compound  symmetry  case  method  result
Al4 Mg1 Pt2  R-3m  wavelength: 800, thickness: 10  PBEsol  least plasma energy over polarisations 6.69 eV; ratio of the second-greatest to the greatest of the three principal plasma energies 1; width of the clear window above the lowest plasmon 0.00 eV; reflectance at 800 nm 82 %; plasmonic quality −ε1/ε2 at 800 nm 2.71; lightness L* 69
C2 Cl2 Zr3  P-3m1  wavelength: 555, thickness: 200  PBEsol  least plasma energy over polarisations 0.06 eV; ratio of the second-greatest to the greatest of the three principal plasma energies 1; reflectance at 555 nm 16 %; plasmonic quality −ε1/ε2 at 555 nm 0.00; lightness L* 50; redness a* 9
CaY4BiSe4  I4/m  -  r2SCAN+rVV10  least plasma energy over polarisations 3.65 eV; ratio of the second-greatest to the greatest of the three principal plasma energies 0.73; share of sunlight that a flat surface absorbs 51 %; transmittance of daylight through a film 200 nm thick 9 %; plasmonic quality −ε1/ε2 at 555 nm 0.00; reflectance at 555 nm 14 %
B2 Mg4 O3  P-3m1  -  r²SCAN  least plasma energy over polarisations 0.08 eV; ratio of the second-greatest to the greatest of the three principal plasma energies 1; share of sunlight that a flat surface absorbs 74 %; transmittance of daylight through a film 10 nm thick 62 %; plasmonic quality −ε1/ε2 at 633 nm 0.00; reflectance at 633 nm 21 %
C6 F2 Rb3  P-3m1  -  r²SCAN  least plasma energy over polarisations 1.09 eV; ratio of the second-greatest to the greatest of the three principal plasma energies 1; share of sunlight that a flat surface absorbs 53 %; transmittance of daylight through a film 10 nm thick 95 %; plasmonic quality −ε1/ε2 at 633 nm 0.88; reflectance at 633 nm 56 %